{"compound": "B20 RhGe", "space_group": "P213", "method": "DFT-LDA", "remark": "doubtful: the average over energy may be far from the value at the Fermi level itself, and can even change the other way", "density of states within about 0.2 eV of the Fermi energy [states/eV per atom]": 0.249}
{"compound": "MgCdZn3Te5", "space_group": "R3m", "method": "HSE06 hybrid DFT", "density ρ [g/cc]": 5.174, "mean nearest-neighbor separation [angstrom]": 2.702, "unit-cell edge length a [angstrom]": 4.439, "unit-cell parameter c [angstrom]": 54.78, "average distance from the Te site to its 4 nearest neighbors [angstrom]": 2.727}
{"compound": "Ag2ZrS3", "space_group": "Cmc21", "system": "no spin", "method": "r2SCAN+rVV10", "enthalpy of formation [eV/atom]": -0.9}
{"compound": "hexagonal Ga2HfPt4Y", "space_group": "P-6m2, No. 187", "method": "PET-OMat-S (machine-learned potential)", "average volume per atom [Å3/atom]": 18}
{"compound": "Mn5Co", "space_group": "P-62m", "system": "(10-10) surface, 3.7 Å film", "method": "DFT (PBEsol)", "remark": "doubtful", "mean nearest-neighbor separation [angstrom]": 2.287, "vertical distance between the film's topmost and bottommost nuclei [angstrom]": 2.272, "minimum nearest-neighbour distance [angstrom]": 2.259}
{"compound": "monoclinic Nb2O8TiZn", "space_group": "P2, No. 3", "method": "r2SCAN meta-GGA", "46 component of the elastic stiffness tensor in Voigt notation [GPa]": -0.4}
{"compound": "monoclinic BaO9Ru3", "space_group": "P2_1/m, No. 11", "system": "(001) surface plane", "method": "r2SCAN meta-GGA", "VBM depth below vacuum [eV]": 4.8}
{"compound": "monoclinic As2Cs2FeLiO8", "space_group": "Pc, No. 7", "method": "r2SCAN+U", "average volume per atom [Å3/atom]": 18}
{"compound": "rhombohedral HfS3Sr", "space_group": "R3c, No. 161", "method": "r2SCAN meta-GGA", "effective mass of holes in the a–b plane [m0]": 0.90, "m*h,∥c [m0]": 0.29}
{"compound": "Bi (0001) coating on antifluorite-type Li2O (110)", "method": "r2SCAN+rVV10", "film–substrate separation [angstrom]": 2.92}
{"compound": "AgIr2O5", "space_group": "P2/m", "method": "r2SCAN meta-GGA", "net magnetization [μ_B/atom]": 0.0}
{"compound": "monoclinic CuNb3O8", "space_group": "P2_1/c, No. 14", "system": "Cl_O, site 4e at 0.15 0.07 0.45", "method": "r2SCAN with HSE06 band edges", "remark": "further charges may be stable", "number of unpaired electrons in the +1 charge state": 0.00, "number of unpaired electrons in the 0 charge state": 1}
{"compound": "tetragonal AgFLaSb", "space_group": "P4/nmm, No. 129", "method": "r2SCAN meta-GGA", "⟨q_Bader⟩(La) [e]": 1.87, "⟨q_Bader⟩(Ag) [e]": -0.08, "⟨q_Bader⟩(Sb) [e]": -0.93, "⟨q_Bader⟩(F) [e]": -0.86}
{"compound": "Sr4PtZr3O12", "space_group": "P-1", "method": "r2SCAN meta-GGA", "Fröhlich coupling constant α for electrons": 2.10, "electron polaron stabilization energy [meV]": 141, "Fröhlich polaron coupling constant for holes": 4.68, "hole polaron binding energy [meV]": 327, "average LO phonon energy [meV]": 65}
{"compound": "monoclinic GaI4KNa2", "space_group": "P2/m, No. 10", "method": "r2SCAN+rVV10", "calculated VBM–CBM gap [eV]": 3.2}
{"compound": "La4Cu6MnS10", "space_group": "P-1", "method": "PBE0", "local spin moment on Mn [μB]": 4.44}
{"compound": "glassy Ge48Se32Te20", "method": "r2SCAN+rVV10", "remark": "a learned potential made the glass", "density ρ [g/cc]": 5.046, "modulus of elasticity [GPa]": 28.468, "average CN": 2.943, "average bond length [angstrom]": 2.562, "energy of formation ΔEf [eV/atom]": -0.059}
{"compound": "tetragonal Ba8O24VZr7", "space_group": "I4/mmm, No. 139", "method": "r2SCAN0", "remark": "the magnetic order is undecided", "net magnetization [μ_B/atom]": 0.0}
{"compound": "glassy La18.18Si18.18O63.64", "system": "Cl_O, mean over sites", "method": "HSE06 hybrid DFT", "remark": "this method missed its lab check; a learned potential made the glass; only 2 of 6 sites gave a value", "vertical charge transition level above the VBM, charge -1 to 0 [eV]": 2.54, "Ec − E_vert(-1→0) [eV]": 3.38}
{"compound": "trigonal SiTe3Y", "space_group": "P-31m, No. 162", "method": "r2SCAN+SOC", "remark": "The undoped crystal's own electrons and holes change the coefficient by 10 μV/K or more up to 10¹⁸ per cm³ at 900 K, and the second set's often at heavier doping and lower temperature too. Those values hang on the gap, and on giving electrons and holes the same relaxation time. r2SCAN usually makes a gap too narrow. HSE06 gives these bands a gap of 1.21 eV", "relaxation-time-normalized electrical conductivity of the undoped crystal at 600 K [×10¹⁸ per Ω m s]": 0.0013, "relaxation-time-normalized electrical conductivity of the undoped crystal at 900 K [×10¹⁸ per Ω m s]": 0.044}
{"compound": "hexagonal NTa", "space_group": "P-62m, No. 189", "method": "DFT-LDA", "remark": "doubtful: the average over energy may be far from the value at the Fermi level itself, and can even change the other way", "density of states within about 0.2 eV of the Fermi energy [states/eV per atom]": 0.104}
{"compound": "tetragonal Ca2Ga4GeZn3", "space_group": "P-4m2, No. 115", "method": "r2SCAN meta-GGA", "optical absorption per unit volume of a small spherical particle in water between 400 and 700 nm [μm²/μm³]": 11, "optical absorption per unit volume of a small spherical particle in water between 700 and 1350 nm [μm²/μm³]": 5.1}
{"compound": "SrLaMnWO6", "space_group": "I-4", "method": "r2SCAN+U", "average Bader volume of Sr [Å³]": 16.3, "average Bader volume of La [Å³]": 18.5, "average Bader volume of Mn [Å³]": 9.2, "average Bader volume of W [Å³]": 9.5, "average Bader volume of O [Å³]": 13.0}
{"compound": "ε-GaSe (0001)/GeSe (100)", "method": "r2SCAN+rVV10 with HSE06 band edges", "valence band offset (GaSe relative to GeSe) [eV]": -0.568, "conduction band offset (GaSe relative to GeSe) [eV]": -0.120}
{"compound": "rhombohedral C16H24CoKO10", "space_group": "R3, No. 146", "method": "r2SCAN+rVV10", "15 component of the elastic stiffness tensor in Voigt notation [GPa]": 1.0}
{"compound": "triclinic MgN2O4Sc2W", "space_group": "P1, No. 1", "method": "r2SCAN meta-GGA", "density ρ [g/cc]": 5.68, "energy relative to the most stable decomposition products [meV per atom]": 109, "cohesive energy of the solid [eV/atom]": 6.42}
{"compound": "CrNi5", "space_group": "P4/mmm", "method": "r2SCAN meta-GGA", "density of states within about 0.2 eV of the Fermi energy [states/eV per atom]": 1.147, "DOS spin polarization near EF [%]": -37.83, "largest local magnetic moment (spin contribution) [μB]": 0.825}
{"compound": "orthorhombic STe2Zn3", "space_group": "Imm2, No. 44", "method": "BEEF-vdW", "remark": "without LO-TO splitting", "ω_max(Γ) [1/cm]": 276}
{"compound": "monoclinic I6InNp", "space_group": "C2, No. 5", "method": "r2SCAN+rVV10 shifted to the HSE06 gap", "n(589 nm) nearly ⊥ ab": 2.28, "refractive index for 589 nm light polarised at an angle of 30° to the a-axis": 2.46, "n (λ = 589 nm, E at 29° to b)": 2.76}
{"compound": "TiVGa2", "space_group": "P4/mmm", "method": "r2SCAN meta-GGA", "ε′(633 nm)": 4.6, "imaginary part of the dielectric function at 633 nm": 18}
{"compound": "tetragonal AgCa2Sn8", "space_group": "P4/mmm, No. 123", "method": "r2SCAN meta-GGA", "Vzz(Ca) [×10²¹ V/m²]": 0.26, "EFG asymmetry parameter η at the Ca site": 0.00, "magnitude of the Ca quadrupole coupling constant [MHz]": 0.253, "max. NQR freq. (Ca) [MHz]": 0.054, "Vzz(Ag) [×10²¹ V/m²]": 0.53, "EFG asymmetry parameter η at the Ag site": 0.00}
{"compound": "monoclinic CaS6Y5", "space_group": "C2/m, No. 12", "method": "r2SCAN meta-GGA", "Vzz(Ca) [×10²¹ V/m²]": -0.19, "EFG asymmetry parameter η at the Ca site": 0.14, "magnitude of the Ca quadrupole coupling constant [MHz]": 0.186, "max. NQR freq. (Ca) [MHz]": 0.040}